Simulation summary

KNaTcBr6 (P-31c) / r²SCAN+rVV10 / hole effective mass in the ab plane: 15 m_e / effective hole mass along the crystallographic c axis: 9.8 m_e
TaB3 (C2/m) / DFT-r2SCAN / Re εr at 633 nm wavelength: -3.6 / imaginary part of the relative permittivity at 633 nm: 19
MoNbSeTe3 (P3m1) / optB88-vdW (remark: doubtful: it includes the strain energy of another functional's geometry) / enthalpy of formation: -0.44 eV/atom
TaTmSr2O6 (P21/c) / DFT-HSE06 (remark: 4f levels left out) / computed energy band gap: 5.51 eV
IrCs3F7 (P4/mbm) / DFT-r2SCAN / cell volume per atom: 20.5 Å^3/atom
OsBeSi (I4mm) / PET-OMat-S (machine-learned potential) / lowest zone-centre optic mode frequency (negative when imaginary): 276.2 cm⁻¹ / direction-averaged lattice contribution to the thermal conductivity at 300 K: 22.57 W/mK / κL perpendicular to c at 300 K: 22.01 W/mK / phonon thermal conductivity along the c-axis at 300 K: 23.69 W/mK / orientation-averaged phonon thermal conductivity at 300 K for isotopically pure material: 23.25 W/mK
Ga3Au4AgLa2 (P-4m2) / DFT-r2SCAN / enthalpy of formation: -0.66 eV/atom
VCr2Mn (I4/mmm), (100) surface, 10.0 Å film / r²SCAN-L / mean density of states in a window of roughly ±0.2 eV centred on EF: 0.912 states/eV per atom
C8H8Br2 (P21/c) / r²SCAN+rVV10 / band gap pressure coefficient: -156 meV/GPa / computed band gap volume deformation potential: 1.91 eV / computed direct band gap deformation potential ∂Eg,dir/∂ln V: 1.49 eV / B: 12.2 GPa
Fr2EuBr4 (I4/mmm) / r²SCAN+rVV10 shifted to the HSE06 gap / refractive index n (λ → ∞): 1.66 / electronic dielectric constant: 2.77 / n(589 nm): 1.70 / long-wavelength birefringence: 0.006 / 589 nm birefringence: 0.015 / direct optical absorption onset E_onset at 1 μm⁻¹: 3.02 eV
monoclinic HfO2 (P21/c), S on O's site next to a vacancy of Hf / DFT-r2SCAN (remark: the host may rearrange around S_O–v_Hf(+4); S_O–v_Hf can rearrange into a lower defect; the host may rearrange around v_Hf(0)) / binding energy Eb (positive means attraction) for S(O)^{••••} + Va(Hf)^{×} → (S(O)-Va(Hf))^{••••}: 8.71 eV
a-Co0.75B0.12Mo0.08Ga0.05 / DFT-r2SCAN (remark: a learned potential made the glass; some cells are partly ordered) / density: 8.72 g/cc